Calculated properties

r2SCAN predicts that Sn5La4Si2 (space group No. 10) has a real part ε1 of the complex permittivity for 633 nm light of -2.5 and an Im(ε) at 633 nm of 18. r²SCAN+rVV10 gives BaSbAs (space group No. 38) a real part ε1 of the complex permittivity for 633 nm light of -2.6 and an Im(ε) at 633 nm of 9.9. r2SCAN predicts that Zn4Ca5Ba (space group No. 123) has a real part ε1 of the complex permittivity for 633 nm light of -5.3 and an Im(ε) at 633 nm of 8.5. r2SCAN gives Sc2CSb (space group No. 194) a real part ε1 of the complex permittivity for 633 nm light of 2.5 and an Im(ε) at 633 nm of 13. r2SCAN gives Sr2Cu7 (space group R-3m) a real part ε1 of the complex permittivity for 633 nm light of -9.8 and an Im(ε) at 633 nm of 8.8. r2SCAN gives Pd6HfY (space group No. 123) a real part ε1 of the complex permittivity for 633 nm light of 31 and an Im(ε) at 633 nm of 25. r2SCAN gives GaZn4Rh5 (space group No. 123) a real part ε1 of the complex permittivity for 633 nm light of 0.02 and an Im(ε) at 633 nm of 13. r2SCAN gives RhSc2Ge3 (space group No. 8) a real part ε1 of the complex permittivity for 633 nm light of 1.2 and an Im(ε) at 633 nm of 23. r2SCAN gives FeB (space group No. 63) a real part ε1 of the complex permittivity for 633 nm light of 0.25 and an Im(ε) at 633 nm of 17. r2SCAN gives Mg4AgGa2 (space group Cmmm) a real part ε1 of the complex permittivity for 633 nm light of -10 and an Im(ε) at 633 nm of 26. r2SCAN gives NiCaBN (space group No. 129) a real part ε1 of the complex permittivity for 633 nm light of 5.2 and an Im(ε) at 633 nm of 12. r²SCAN+rVV10 predicts that Bi3Sn (space group No. 25) has a real part ε1 of the complex permittivity for 633 nm light of -30 and an Im(ε) at 633 nm of 26. r2SCAN gives InCu2Sm2 (space group No. 127) a real part ε1 of the complex permittivity for 633 nm light of -1.8 and an Im(ε) at 633 nm of 15. r2SCAN predicts that Sc2Y2Si2C (space group No. 139) has a real part ε1 of the complex permittivity for 633 nm light of 8.3 and an Im(ε) at 633 nm of 20. r2SCAN predicts that Sc3AuAl3Si2 (space group P-62m) has a real part ε1 of the complex permittivity for 633 nm light of 9.2 and an Im(ε) at 633 nm of 19. r2SCAN predicts that Al10Ca7 (space group No. 166) has a real part ε1 of the complex permittivity for 633 nm light of -2.4 and an Im(ε) at 633 nm of 20. r2SCAN predicts that MgZr4C2Bi (space group No. 187) has a real part ε1 of the complex permittivity for 633 nm light of -2.4 and an Im(ε) at 633 nm of 15. r2SCAN predicts that Ca2MgPt2 (space group Immm) has a real part ε1 of the complex permittivity for 633 nm light of -2.9 and an Im(ε) at 633 nm of 10. r2SCAN gives Au5SrGe2 (space group No. 71) a real part ε1 of the complex permittivity for 633 nm light of -3.4 and an Im(ε) at 633 nm of 21. r2SCAN predicts that AuPd5Mg2 (space group No. 55) has a real part ε1 of the complex permittivity for 633 nm light of -4.2 and an Im(ε) at 633 nm of 18. r²SCAN+rVV10 predicts that InAgCs2At6 (space group No. 225) has a real part ε1 of the complex permittivity for 633 nm light of 4.1 and an Im(ε) at 633 nm of 2.4. r2SCAN predicts that Cu4LaSi2 (space group No. 65) has a real part ε1 of the complex permittivity for 633 nm light of 0.14 and an Im(ε) at 633 nm of 14. r2SCAN gives Ga4Cu4La3 (space group No. 71) a real part ε1 of the complex permittivity for 633 nm light of -3.9 and an Im(ε) at 633 nm of 9.7. r2SCAN predicts that Pd2La2GeAs (space group No. 187) has a real part ε1 of the complex permittivity for 633 nm light of 0.86 and an Im(ε) at 633 nm of 12.